At the r²SCAN+rVV10 level, C10H11NO4S (P-1) shows a linear pressure coefficient of Eg of -64.8 meV/GPa, a calculated derivative of the band gap with respect to ln V of 0.58 eV, a calculated change in the smallest direct energy gap per unit volumetric strain of 0.64 eV and a bulk modulus under hydrostatic loading of 9.0 GPa. According to DFT-r2SCAN, RbZn2(SeO3)2(OH) (P-1) has a linear pressure coefficient of Eg of -30.6 meV/GPa, a calculated derivative of the band gap with respect to ln V of 0.66 eV, a calculated change in the smallest direct energy gap per unit volumetric strain of 0.41 eV and a bulk modulus under hydrostatic loading of 21.4 GPa. At the DFT-r2SCAN level, CaCoOS (P63mc) shows a linear pressure coefficient of Eg of -26.5 meV/GPa, a calculated derivative of the band gap with respect to ln V of 2.04 eV, a calculated change in the smallest direct energy gap per unit volumetric strain of 1.84 eV, a logarithmic volume derivative of the magnetic moment of 0.24 and a bulk modulus under hydrostatic loading of 77.1 GPa. At the DFT-r2SCAN level, La2O2(CO3) (Cmcm) shows a linear pressure coefficient of Eg of 13.4 meV/GPa, a calculated derivative of the band gap with respect to ln V of -1.50 eV, a calculated change in the smallest direct energy gap per unit volumetric strain of -1.48 eV and a bulk modulus under hydrostatic loading of 113 GPa. According to DFT-r2SCAN, Rb2LiNd(BO3)2 (Pbcm) (remark: 4f levels left out) has a linear pressure coefficient of Eg of 89.0 meV/GPa, a calculated derivative of the band gap with respect to ln V of -5.15 eV, a calculated change in the smallest direct energy gap per unit volumetric strain of -5.15 eV and a bulk modulus under hydrostatic loading of 57.9 GPa. At the DFT-r2SCAN level, CaCu3Ga2Ru2O12 (C2/m) shows a linear pressure coefficient of Eg of -12.6 meV/GPa, a calculated derivative of the band gap with respect to ln V of 2.70 eV, a calculated change in the smallest direct energy gap per unit volumetric strain of 2.70 eV, a logarithmic volume derivative of the magnetic moment of 0.97 and a bulk modulus under hydrostatic loading of 214 GPa. At the DFT-r2SCAN level, CaZnOSe (Cmc21) shows a linear pressure coefficient of Eg of 61.6 meV/GPa, a calculated derivative of the band gap with respect to ln V of -4.26 eV, a calculated change in the smallest direct energy gap per unit volumetric strain of -4.26 eV and a bulk modulus under hydrostatic loading of 69.2 GPa. According to DFT-r2SCAN, BiF3 (P63/mmc) has a linear pressure coefficient of Eg of 34.9 meV/GPa, a calculated derivative of the band gap with respect to ln V of -4.58 eV, a calculated change in the smallest direct energy gap per unit volumetric strain of -4.52 eV and a bulk modulus under hydrostatic loading of 131 GPa. According to r²SCAN+U, Mn7F16 (R-3) has a linear pressure coefficient of Eg of 21.3 meV/GPa, a calculated derivative of the band gap with respect to ln V of -1.49 eV, a calculated change in the smallest direct energy gap per unit volumetric strain of -1.52 eV, a logarithmic volume derivative of the magnetic moment of 0.05 and a bulk modulus under hydrostatic loading of 70.1 GPa. At the r²SCAN+U level, ZnMn3F8 (C222) shows a linear pressure coefficient of Eg of 2.9 meV/GPa, a calculated derivative of the band gap with respect to ln V of -0.14 eV, a calculated change in the smallest direct energy gap per unit volumetric strain of -0.23 eV, a logarithmic volume derivative of the magnetic moment of 0.04 and a bulk modulus under hydrostatic loading of 47.4 GPa. According to r²SCAN+rVV10, BaP2S6 (C2/c) has a linear pressure coefficient of Eg of -14.3 meV/GPa, a calculated derivative of the band gap with respect to ln V of 0.37 eV and a bulk modulus under hydrostatic loading of 26.0 GPa. At the DFT-r2SCAN level, Sr2ZnRhO6 (P21/c) shows a linear pressure coefficient of Eg of 4.4 meV/GPa, a calculated derivative of the band gap with respect to ln V of -0.63 eV, a calculated change in the smallest direct energy gap per unit volumetric strain of -0.63 eV, a logarithmic volume derivative of the magnetic moment of 0.16 and a bulk modulus under hydrostatic loading of 144 GPa. According to DFT-r2SCAN, Ca4N2Se (Cmcm) has a linear pressure coefficient of Eg of 8.9 meV/GPa, a calculated derivative of the band gap with respect to ln V of -0.60 eV, a calculated change in the smallest direct energy gap per unit volumetric strain of -1.09 eV and a bulk modulus under hydrostatic loading of 67.7 GPa. At the DFT-r2SCAN level, Ba3SrSb2O9 (P-1) shows a linear pressure coefficient of Eg of 73.4 meV/GPa, a calculated derivative of the band gap with respect to ln V of -6.90 eV, a calculated change in the smallest direct energy gap per unit volumetric strain of -6.56 eV and a bulk modulus under hydrostatic loading of 94.1 GPa. At the DFT-r2SCAN level, BeP2N4 (R-3) shows a linear pressure coefficient of Eg of 7.9 meV/GPa, a calculated derivative of the band gap with respect to ln V of -1.89 eV, a calculated change in the smallest direct energy gap per unit volumetric strain of -1.88 eV and a bulk modulus under hydrostatic loading of 238 GPa. At the r²SCAN+rVV10 level, Cs3SbS4 (Pnma) shows a linear pressure coefficient of Eg of 69.3 meV/GPa, a calculated derivative of the band gap with respect to ln V of -1.20 eV, a calculated change in the smallest direct energy gap per unit volumetric strain of -1.20 eV and a bulk modulus under hydrostatic loading of 17.3 GPa. At the DFT-r2SCAN level, AgAlO2 (R3m) shows a linear pressure coefficient of Eg of 18.0 meV/GPa, a calculated derivative of the band gap with respect to ln V of -3.05 eV, a calculated change in the smallest direct energy gap per unit volumetric strain of -4.93 eV and a bulk modulus under hydrostatic loading of 170 GPa. At the r²SCAN+rVV10 level, C4H16Ga2MnN4S4 (C2/c) shows a linear pressure coefficient of Eg of -75.1 meV/GPa, a calculated derivative of the band gap with respect to ln V of 1.67 eV, a calculated change in the smallest direct energy gap per unit volumetric strain of 1.62 eV, a logarithmic volume derivative of the magnetic moment of 0.01 and a bulk modulus under hydrostatic loading of 22.3 GPa. According to DFT-r2SCAN, NaAuO2 (Cmcm) has a linear pressure coefficient of Eg of -24.7 meV/GPa, a calculated derivative of the band gap with respect to ln V of 0.85 eV, a calculated change in the smallest direct energy gap per unit volumetric strain of 0.86 eV and a bulk modulus under hydrostatic loading of 34.3 GPa. According to r²SCAN+U, BaCo2(PO4)2 (R-3) has a linear pressure coefficient of Eg of -4.7 meV/GPa, a calculated derivative of the band gap with respect to ln V of 0.32 eV, a calculated change in the smallest direct energy gap per unit volumetric strain of 0.19 eV, a logarithmic volume derivative of the magnetic moment of 0.00 and a bulk modulus under hydrostatic loading of 67.9 GPa. At the r²SCAN+rVV10 level, C12H10ClIN2 (P-1) shows a linear pressure coefficient of Eg of 71.2 meV/GPa, a calculated derivative of the band gap with respect to ln V of -0.85 eV, a calculated change in the smallest direct energy gap per unit volumetric strain of -0.91 eV and a bulk modulus under hydrostatic loading of 11.9 GPa. At the r²SCAN+U+rVV10 level, C10H18MnN4O10 (C2/m) shows a linear pressure coefficient of Eg of -167 meV/GPa, a calculated derivative of the band gap with respect to ln V of 3.69 eV, a calculated change in the smallest direct energy gap per unit volumetric strain of 3.57 eV, a logarithmic volume derivative of the magnetic moment of -0.01 and a bulk modulus under hydrostatic loading of 22.1 GPa. According to DFT-r2SCAN, CsCl-type CsF has a linear pressure coefficient of Eg of 25.7 meV/GPa, a calculated derivative of the band gap with respect to ln V of -0.81 eV, a calculated change in the smallest direct energy gap per unit volumetric strain of -0.81 eV and a bulk modulus under hydrostatic loading of 31.4 GPa. When CsF (rock-salt, Fm-3m) is measured, the bulk modulus is 23.5 GPa. According to r²SCAN+U, Ca2FeMoO6 (C2/m) has a linear pressure coefficient of Eg of -24.5 meV/GPa, a calculated derivative of the band gap with respect to ln V of 3.66 eV, a calculated change in the smallest direct energy gap per unit volumetric strain of 2.41 eV, a logarithmic volume derivative of the magnetic moment of -0.13 and a bulk modulus under hydrostatic loading of 149 GPa. At the r²SCAN+U level, BiCo4O8 (C2/m) shows a linear pressure coefficient of Eg of -38.2 meV/GPa, a calculated derivative of the band gap with respect to ln V of 4.85 eV, a calculated change in the smallest direct energy gap per unit volumetric strain of 4.55 eV, a logarithmic volume derivative of the magnetic moment of 3.86 and a bulk modulus under hydrostatic loading of 127 GPa. At the DFT-r2SCAN level, pyrochlore Ho2Sn2O7 (remark: 4f levels left out) shows a linear pressure coefficient of Eg of 36.0 meV/GPa, a calculated derivative of the band gap with respect to ln V of -6.89 eV, a calculated change in the smallest direct energy gap per unit volumetric strain of -6.89 eV and a bulk modulus under hydrostatic loading of 192 GPa.